Crystal & Space group & System & Functional & Result \\
\hline
AlB2-type ZrB2 & P6/mmm & interstitial Mg & DFT-r2SCAN & change of the cell's net moment with one Mg atom added 0.00 μB \\
Ba3ZnPu2O9 & P-3m1 & - & DFT-r2SCAN & energy above hull 10 meV/atom; cohesive energy 5.59 eV/atom; density 8.01 g/cm³; formation energy with spin-orbit coupling -2.994 eV/atom \\
ThRuAl & Pnma & - & DFT-r2SCAN & electrons per atom (filled shells, Th 6d) 2.8; band centre from the Fermi level (filled shells, Th 6d) -2.52 eV; electrons per atom (filled shells, Th 5f) 0.6; band centre from the Fermi level (filled shells, Th 5f) -1.69 eV; electrons per atom (filled shells, Ru 4d) 7.4; band centre from the Fermi level (filled shells, Ru 4d) -2.20 eV \\
Ti3Ni2Au3 & P-62m & - & optPBE-vdW & energy of formation -0.45 eV per atom \\